First-principles data

Q: What does r²SCAN-L give for Cu3Mg (Pm-3m) (constrained to the Cu3Ag lattice) (remark: doubtful)?
A: The average Fermi velocity is 10.40 10⁵ m/s.

Q: What does r²SCAN give for BaSrPdAu (F-43m)?
A: The mean atomic volume is 28.6 Å³ per atom.

Task: estimate the r²SCAN+rVV10 result for the (0001) face of NaBi4S7 (P-3m1).
Answer: surface energy σ 0.16 J m-2

Q: What does r²SCAN+rVV10 give for a-Si0.94Ca0.06OxNy (N/(N+O) = 0.8) (remark: a learned potential made the glass)?
A: The density d is 2.97 g/cm^3.

Task: estimate the r²SCAN result for Sm3Cu4Ge4 (Immm).
Answer: bulk elastic modulus 103 GPa

Task: estimate the r²SCAN result for Ba3Ag2Sn9 (Immm).
Answer: interband part of Im ε(ω) at a photon energy of 3 eV 16 and interband part of Im ε(ω) at a photon energy of 5 eV 4.4

Q: What does r²SCAN+U and HSE06 give for NiCoP2O7 (C2)?
A: The static dielectric constant κ is 9.0.

Q: What does r²SCAN give for BaTm2O4 (Pnma)?
A: The high-frequency dielectric constant ε_∞ is 3.99, the ionic contribution to the dielectric constant is 13.0, the n is 2.00, the birefringence Δn is 0.025, the normal-incidence reflectance below the band gap is 0.111 and the electronic polarizability is 12.4 Å³ per formula unit.